As measured, Li2O2 (P63/mmc) has a density of 2.36 g/cm³ (given as specific gravity). When Li2O2 (lithium peroxide) [#12] is calculated with r2SCAN, the E above hull is 22 meV atom⁻¹, the E_coh is 3.71 eV per atom and the crystallographic density Dx is 2.17 g/cm3. When Li2PaSn3Se6 [#12] is calculated with r²SCAN+rVV10, the E above hull is 65 meV atom⁻¹, the E_coh is 4.01 eV per atom, the crystallographic density Dx is 5.83 g/cm3 and the DFT+SOC formation energy is -0.945 eV per atom. We ran r²SCAN+rVV10 on Nd(HSeO3)(SeO3)·2H2O [#19] (remark: 4f levels left out) and found that its E above hull is 0.0 meV atom⁻¹ and its crystallographic density Dx is 3.78 g/cm3. When CsYPuI6 [#149] is calculated with r²SCAN+U, the E above hull is 16 meV atom⁻¹ and the crystallographic density Dx is 4.19 g/cm3. When Ag3ScCl6 [#148] is calculated with r2SCAN, the E above hull is 14 meV atom⁻¹, the E_coh is 3.39 eV per atom and the crystallographic density Dx is 4.08 g/cm3. When KEr2Cu3Se5 [#63] is calculated with r2SCAN (remark: 4f levels left out), the E above hull is 9 meV atom⁻¹ and the crystallographic density Dx is 6.51 g/cm3. We ran r²SCAN+rVV10 on Cs2AsBrCl6 [#225] and found that its E above hull is 71 meV atom⁻¹, its E_coh is 2.73 eV per atom and its crystallographic density Dx is 3.41 g/cm3. In experiments on CaCo(AsO4)(OH) (P212121), the density is 4.24 g/cm³ (cobaltaustinite, calculated from X-ray cell). When cobaltaustinite (CaCo(AsO4)(OH)) is calculated with r²SCAN+U, the E above hull is 0.0 meV atom⁻¹ and the crystallographic density Dx is 4.24 g/cm3. When PbInAlCl6 [P312] is calculated with r²SCAN+rVV10, the E above hull is 95 meV atom⁻¹, the E_coh is 3.40 eV per atom, the crystallographic density Dx is 3.53 g/cm3 and the DFT+SOC formation energy is -1.429 eV per atom. When Cs3KTh2Se6 [#12] is calculated with r²SCAN+rVV10, the E above hull is 14 meV atom⁻¹, the E_coh is 4.50 eV per atom, the crystallographic density Dx is 5.28 g/cm3 and the DFT+SOC formation energy is -1.815 eV per atom. As measured, Th2N3H (monoclinic) has a density of 9.88 g/cm³ (powder, directly measured, not X-ray). When Th2N3H [P3m1] is calculated with r2SCAN, the E above hull is 24 meV atom⁻¹, the E_coh is 6.27 eV per atom, the crystallographic density Dx is 9.80 g/cm3 and the DFT+SOC formation energy is -1.499 eV per atom. When C14H18N4O2S2Si [#5] is calculated with r²SCAN+rVV10, the E above hull is 208 meV atom⁻¹, the E_coh is 4.77 eV per atom and the crystallographic density Dx is 1.45 g/cm3. We ran r²SCAN+rVV10 on YAgTeSe [#35] and found that its E above hull is 48 meV atom⁻¹, its E_coh is 4.43 eV per atom, its crystallographic density Dx is 6.30 g/cm3 and its DFT+SOC formation energy is -1.241 eV per atom. We ran r²SCAN+rVV10 on C19H17NS2 [#2] and found that its E above hull is 171 meV atom⁻¹, its E_coh is 5.05 eV per atom and its crystallographic density Dx is 1.38 g/cm3. We ran r2SCAN on Ag(O2)F [#20] and found that its E above hull is 69 meV atom⁻¹, its E_coh is 2.88 eV per atom and its crystallographic density Dx is 4.57 g/cm3. We ran r²SCAN+U on CsNpF5 [#15] and found that its E above hull is 71 meV atom⁻¹ and its crystallographic density Dx is 4.04 g/cm3. When BaCa2MnSe4 [Cmcm] is calculated with r²SCAN+rVV10, the E above hull is 34 meV atom⁻¹, the E_coh is 4.59 eV per atom and the crystallographic density Dx is 4.46 g/cm3. We ran r²SCAN+rVV10 on TlAuI3 [#12] and found that its E above hull is 13 meV atom⁻¹, its E_coh is 2.43 eV per atom, its crystallographic density Dx is 6.90 g/cm3 and its DFT+SOC formation energy is -0.281 eV per atom. When Mn3Sb(PO4)4 [#8] is calculated with r²SCAN+U, the E above hull is 69 meV atom⁻¹, the crystallographic density Dx is 3.78 g/cm3 and the DFT+SOC formation energy is -2.237 eV per atom. When BaYAgS3 [Cmcm] is calculated with r2SCAN, the E above hull is 0.0 meV atom⁻¹, the E_coh is 4.89 eV per atom and the crystallographic density Dx is 4.87 g/cm3. We ran r²SCAN+rVV10 on C7H9BO3 [P21/c] and found that its E above hull is 189 meV atom⁻¹, its E_coh is 4.97 eV per atom and its crystallographic density Dx is 1.50 g/cm3. We ran r²SCAN+rVV10 on Tl2PuSbTe4 [#10] and found that its E above hull is 11 meV atom⁻¹, its E_coh is 3.28 eV per atom and its crystallographic density Dx is 7.70 g/cm3. We ran r²SCAN+rVV10 on C6H10N4O4 [P-1] and found that its E above hull is 257 meV atom⁻¹, its E_coh is 4.54 eV per atom and its crystallographic density Dx is 1.64 g/cm3. We ran r2SCAN on SrGaTcO5 [C2/c] and found that its E above hull is 50 meV atom⁻¹, its E_coh is 5.35 eV per atom and its crystallographic density Dx is 5.29 g/cm3.